First-principles data

* Ta₄Cu₂O₁₁ (112̄3) (space group R3̄c, no. 167): r2SCAN+U (remark: perhaps lowered by a distortion) surface formation energy 1.0 J/m²
* Mg₃Ba (110) (space group Fm3̄m, no. 225), 16.5 Å film: r2SCAN+SOC (remark: doubtful: it includes the strain energy of another functional's geometry) surface formation energy 0.5 J/m²
* Al₂Se₃O₉ (101̄1) (space group P6₃/m, no. 176), terminated by a half-occupied layer of O over Se: r2SCAN meta-GGA surface formation energy 0.3 J/m²
* Zn5Fe5GaGeS16 (space group P1), (01-1) surface: r2SCAN meta-GGA surface formation energy 0.5 J/m²
* MoSi2-type Ti2Zn (space group I4/mmm), (101) surface, ending in Ti over Zn: r2SCAN meta-GGA surface formation energy 2.1 J/m²
* Ga₈SbAs₇ (100) (space group F4̄3m, no. 216): r2SCAN+rVV10 surface formation energy 1.0 J/m²
* U₂Rb₂O₇ (100) (space group P2₁/c, no. 14), terminated by Rb over O: r2SCAN meta-GGA surface formation energy 0.4 J/m²
* AlNi₄Th (130) (space group Cmmm, no. 65), no spin: r2SCAN meta-GGA surface formation energy 2.0 J/m²
* Zn₂Be₄Na₃K₃P₆ (021) (space group C2/m, no. 12): r2SCAN meta-GGA surface formation energy 0.7 J/m²
* Mo2TcGe (space group P42/mmc), (210) surface: DFT (PBEsol) surface formation energy 2.5 J/m²
* D019 WCo3 (space group P63/mmc), (10-11) surface, ending in WCo over 2 Co: r2SCAN meta-GGA surface formation energy 3.2 J/m²
* Mg5Zn4Al4 (space group I4/m), (101) surface, 11.3 Å film: DFT (PBEsol) surface formation energy 0.9 J/m²
* Al₂Ca₃GeAs (112) (space group Imm2, no. 44): r2SCAN meta-GGA surface formation energy 0.6 J/m²
* AlFeLi₂O₄ (011) (space group Pc, no. 7): r2SCAN+U (remark: may be polar) surface formation energy 1.5 J/m²
* Mo₃TaTi (010) (space group Fmm2, no. 42), 6.8 Å film: HSE06 hybrid DFT (remark: doubtful: it includes the strain energy of another functional's geometry) surface formation energy 2.8 J/m²
* PtCoP (302) (space group Pnma, no. 62), no spin: r2SCAN meta-GGA surface formation energy 1.5 J/m²